* tetragonal TaAs(103) on cubic Bi4Ge3O12(110): r2SCAN+rVV10 with HSE06 band edges (remark: this method failed a lab check: a barrier's change between two metals on one substrate) φBp 2.84 eV
* Pm-3m LaZn(110) on Imma Zn2SnO4(001) [spinel (100)]: r2SCAN+rVV10 (remark: this method failed a lab check: work of separation) separation work 2.95 J/m²
* CuAcSbH [#156]: r2SCAN energy above the convex hull 0.0 meV atom⁻¹, cohesive energy 3.94 eV per atom, theoretical density 8.35 g/cm3, ΔEf with SOC -0.867 eV per atom
* Pd5PbP [P4/mmm]: r2SCAN zz component of the Pb electric-field-gradient tensor in its principal axis system 10.6 ×10²¹ V/m², EFG asymmetry parameter η at the Pb site 0.00, zz component of the P electric-field-gradient tensor in its principal axis system 0.45 ×10²¹ V/m², EFG asymmetry parameter η at the P site 0.00